First-principles data

We ran DFT (r2SCAN) on Ac3Al4Si6 (P-3m1) and found that its L* is 72, its CIELAB a* is -1, its CIE b* is -2 and its chroma (C*$_{ab}$) is 2. We ran DFT (r2SCAN) on NbNi2B2 (Cmc21) and found that its L* is 78, its CIELAB a* is 1, its CIE b* is 4 and its chroma (C*$_{ab}$) is 4. When RuPtAl$_2$ (No. 123) is calculated with DFT (r2SCAN), the L* is 74, the CIELAB a* is -1, the CIE b* is 5 and the chroma (C*$_{ab}$) is 5. When Mg$_3$PtSn (No. 12) is calculated with DFT (r2SCAN), the L* is 81, the CIELAB a* is 0.00, the CIE b* is -3 and the chroma (C*$_{ab}$) is 3. When Ru$_2$MoSi (No. 123) is calculated with DFT (r2SCAN), the L* is 82, the CIELAB a* is -3, the CIE b* is 3 and the chroma (C*$_{ab}$) is 4. We ran DFT (r2SCAN) on ordered LaAg$_2$Ga$_{1.5}$Al$_{0.5}$ (No. 115) and found that its L* is 80, its CIELAB a* is 0.00, its CIE b* is 7 and its chroma (C*$_{ab}$) is 7. When BaCa$_2$Ag$_4$ (No. 71) is calculated with DFT (r2SCAN), the L* is 84, the CIELAB a* is -1, the CIE b* is 2 and the chroma (C*$_{ab}$) is 2. When Dy$_4$Ni$_{13}$C$_4$ (No. 65) is calculated with DFT (r2SCAN), the L* is 77, the CIELAB a* is 2, the CIE b* is 3 and the chroma (C*$_{ab}$) is 4. We ran DFT (r2SCAN) on HfNi5 (F-43m) and found that its L* is 83, its CIELAB a* is 0.00, its CIE b* is 8 and its chroma (C*$_{ab}$) is 8. We ran r²SCAN+rVV10 on SnTe (Cmcm) and found that its L* is 84, its CIELAB a* is 0.00, its CIE b* is -2 and its chroma (C*$_{ab}$) is 2. We ran DFT (r2SCAN) on Fe3Co4Ge2 (P-3m1) and found that its L* is 79, its CIELAB a* is -2 and its CIE b* is 5. We ran r²SCAN+rVV10 on La$_2$PBr$_2$ (No. 164) and found that its L* is 46, its CIELAB a* is 6, its CIE b* is -13 and its chroma (C*$_{ab}$) is 14. We ran DFT (r2SCAN) on HfTcRhSn (F-43m) and found that its L* is 77, its CIELAB a* is 2, its CIE b* is 1 and its chroma (C*$_{ab}$) is 3. We ran DFT (r2SCAN) on CoNi$_6$Sn (No. 187) and found that its L* is 85, its CIELAB a* is -1, its CIE b* is 6 and its chroma (C*$_{ab}$) is 6. When CaNi$_2$Al$_2$ (No. 129) is calculated with DFT (r2SCAN), the L* is 84, the CIELAB a* is -1, the CIE b* is 7 and the chroma (C*$_{ab}$) is 7. We ran DFT (r2SCAN) on ScPd5Au2 (Pbam) and found that its L* is 80, its CIELAB a* is 3, its CIE b* is 2 and its chroma (C*$_{ab}$) is 3.